At the r²SCAN level, CoCu2Al7 (space group P4/mnc) shows a mean atoms-in-molecules (AIM) basin volume for Co of 32.9 Å³, a mean atoms-in-molecules (AIM) basin volume for Cu of 19.9 Å³ and a mean atoms-in-molecules (AIM) basin volume for Al of 10.0 Å³.
At the r²SCAN level, Heusler Cu2TiIn (space group Fm-3m) shows a mean atoms-in-molecules (AIM) basin volume for Cu of 15.3 Å³, a mean atoms-in-molecules (AIM) basin volume for Ti of 11.0 Å³ and a mean atoms-in-molecules (AIM) basin volume for In of 18.0 Å³.
At the r²SCAN level, HfRuPtAl (space group I-4m2) shows a mean atoms-in-molecules (AIM) basin volume for Hf of 11.9 Å³, a mean atoms-in-molecules (AIM) basin volume for Ru of 20.4 Å³, a mean atoms-in-molecules (AIM) basin volume for Pt of 23.4 Å³ and a mean atoms-in-molecules (AIM) basin volume for Al of 7.0 Å³.
According to r²SCAN, MgHfZr4 (space group P21/m, monoclinic) has a mean atoms-in-molecules (AIM) basin volume for Mg of 8.0 Å³, a mean atoms-in-molecules (AIM) basin volume for Hf of 30.2 Å³ and a mean atoms-in-molecules (AIM) basin volume for Zr of 25.1 Å³.
According to r²SCAN, FePd6Cu2 (space group C2/m, monoclinic) has a mean atoms-in-molecules (AIM) basin volume for Fe of 10.6 Å³, a mean atoms-in-molecules (AIM) basin volume for Pd of 15.5 Å³ and a mean atoms-in-molecules (AIM) basin volume for Cu of 11.3 Å³.
At the r²SCAN level, BaAgF4 (space group C2/c, monoclinic) shows a mean atoms-in-molecules (AIM) basin volume for Ag of 16.2 Å³, a mean atoms-in-molecules (AIM) basin volume for Ba of 23.8 Å³ and a mean atoms-in-molecules (AIM) basin volume for F of 14.5 Å³.
According to r²SCAN, CePaO4 (space group I41/amd, tetragonal) has a mean atoms-in-molecules (AIM) basin volume for Ce of 16.2 Å³, a mean atoms-in-molecules (AIM) basin volume for Pa of 15.4 Å³ and a mean atoms-in-molecules (AIM) basin volume for O of 12.7 Å³.
At the r²SCAN level, NaPt2S3 (space group P63mc, hexagonal) shows a mean atoms-in-molecules (AIM) basin volume for Na of 10.3 Å³, a mean atoms-in-molecules (AIM) basin volume for Pt of 20.7 Å³ and a mean atoms-in-molecules (AIM) basin volume for S of 23.9 Å³.
According to r²SCAN, Li2CrS3 (space group C2/c, monoclinic) has a mean atoms-in-molecules (AIM) basin volume for Li of 3.5 Å³, a mean atoms-in-molecules (AIM) basin volume for Cr of 9.2 Å³ and a mean atoms-in-molecules (AIM) basin volume for S of 26.2 Å³.
According to r2SCAN+rVV10, LaAuBi2 (space group I4/mmm, tetragonal) has a mean atoms-in-molecules (AIM) basin volume for La of 22.9 Å³, a mean atoms-in-molecules (AIM) basin volume for Au of 23.8 Å³ and a mean atoms-in-molecules (AIM) basin volume for Bi of 32.0 Å³.
At the r²SCAN level, FeRh6Al (space group C2/m, monoclinic) shows a mean atoms-in-molecules (AIM) basin volume for Fe of 10.0 Å³, a mean atoms-in-molecules (AIM) basin volume for Rh of 15.5 Å³ and a mean atoms-in-molecules (AIM) basin volume for Al of 5.5 Å³.
According to r²SCAN, CeNiP2 (space group I-4m2, tetragonal) has a mean atoms-in-molecules (AIM) basin volume for Ce of 18.3 Å³, a mean atoms-in-molecules (AIM) basin volume for Ni of 12.1 Å³ and a mean atoms-in-molecules (AIM) basin volume for P of 19.0 Å³.
At the r²SCAN level, CsRb3Hg2Pb2 (space group Pm) shows a mean atoms-in-molecules (AIM) basin volume for Cs of 45.0 Å³, a mean atoms-in-molecules (AIM) basin volume for Rb of 35.5 Å³, a mean atoms-in-molecules (AIM) basin volume for Hg of 43.9 Å³ and a mean atoms-in-molecules (AIM) basin volume for Pb of 57.6 Å³.
At the r²SCAN level, PdGaCrO6 (space group P42nm, tetragonal) shows a mean atoms-in-molecules (AIM) basin volume for Pd of 10.6 Å³, a mean atoms-in-molecules (AIM) basin volume for Ga of 6.8 Å³, a mean atoms-in-molecules (AIM) basin volume for Cr of 6.4 Å³ and a mean atoms-in-molecules (AIM) basin volume for O of 10.9 Å³.
At the r2SCAN+U+rVV10 level, KCu2TcBr8 (space group P-1, triclinic) shows a mean atoms-in-molecules (AIM) basin volume for K of 22.6 Å³, a mean atoms-in-molecules (AIM) basin volume for Cu of 14.6 Å³, a mean atoms-in-molecules (AIM) basin volume for Tc of 13.9 Å³ and a mean atoms-in-molecules (AIM) basin volume for Br of 34.0 Å³.
According to r²SCAN, Ag3O4 (space group P21/c) has a mean atoms-in-molecules (AIM) basin volume for Ag of 14.7 Å³ and a mean atoms-in-molecules (AIM) basin volume for O of 11.8 Å³.
According to r²SCAN, Ni2PdBi4 (space group C2/m) has a mean atoms-in-molecules (AIM) basin volume for Ni of 14.6 Å³, a mean atoms-in-molecules (AIM) basin volume for Pd of 19.6 Å³ and a mean atoms-in-molecules (AIM) basin volume for Bi of 27.9 Å³.
At the r2SCAN+rVV10 level, Y4Bi2S9 (space group P-3c1, trigonal) shows a mean atoms-in-molecules (AIM) basin volume for Y of 14.8 Å³, a mean atoms-in-molecules (AIM) basin volume for Bi of 22.2 Å³ and a mean atoms-in-molecules (AIM) basin volume for S of 31.4 Å³.
At the r²SCAN level, Mg3Pd2Au (space group P4/mmm, tetragonal) shows a mean atoms-in-molecules (AIM) basin volume for Mg of 5.6 Å³, a mean atoms-in-molecules (AIM) basin volume for Pd of 26.4 Å³ and a mean atoms-in-molecules (AIM) basin volume for Au of 28.3 Å³.
According to r²SCAN, NaAgUS3 (space group P21/m, monoclinic) has a mean atoms-in-molecules (AIM) basin volume for Na of 9.6 Å³, a mean atoms-in-molecules (AIM) basin volume for Ag of 21.5 Å³, a mean atoms-in-molecules (AIM) basin volume for U of 19.7 Å³ and a mean atoms-in-molecules (AIM) basin volume for S of 31.0 Å³.
At the r²SCAN level, BaRh2O6 (space group P-31m, trigonal) shows a mean atoms-in-molecules (AIM) basin volume for Ba of 25.4 Å³, a mean atoms-in-molecules (AIM) basin volume for Rh of 10.4 Å³ and a mean atoms-in-molecules (AIM) basin volume for O of 14.4 Å³.
At the r²SCAN level, YAu4Si2 (space group Cmmm, orthorhombic) shows a mean atoms-in-molecules (AIM) basin volume for Y of 15.3 Å³, a mean atoms-in-molecules (AIM) basin volume for Au of 21.1 Å³ and a mean atoms-in-molecules (AIM) basin volume for Si of 14.0 Å³.
According to r²SCAN, Rb2Zr(AsO4)2 (space group P-3, trigonal) has a mean atoms-in-molecules (AIM) basin volume for Rb of 27.0 Å³, a mean atoms-in-molecules (AIM) basin volume for Zr of 10.1 Å³, a mean atoms-in-molecules (AIM) basin volume for As of 7.7 Å³ and a mean atoms-in-molecules (AIM) basin volume for O of 17.5 Å³.
According to r²SCAN, Rh5Zn2Al (space group I4/mmm) has a mean atoms-in-molecules (AIM) basin volume for Rh of 16.3 Å³, a mean atoms-in-molecules (AIM) basin volume for Zn of 10.8 Å³ and a mean atoms-in-molecules (AIM) basin volume for Al of 5.4 Å³.